DFT results

a learned potential, harmonic, on a structure that the potential relaxed and DFT didn't predicts that InS [#58] has an upper edge divided by lower edge of the lowest-frequency gap in the phonon spectrum computed with a machine-learning force field (1 without a gap) of 1.24, a vibrational zero-point energy calculated with a machine learning force field of 34.3 meV atom⁻¹ and a vibrational contribution to the entropy at T = 298 K (ML potential) of 67.4 J/(mol K). As measured, it has a standard entropy of 67 J/(mol K) (298.15 K).
PET-MAD, harmonic, on a structure that the potential relaxed and DFT didn't predicts that AuF3Sn [#2] has an upper edge divided by lower edge of the lowest-frequency gap in the phonon spectrum computed with a machine-learning force field (1 without a gap) of 1.31, a vibrational zero-point energy calculated with a machine learning force field of 40.5 meV atom⁻¹ and a vibrational contribution to the entropy at T = 298 K (ML potential) of 165.0 J/(mol K).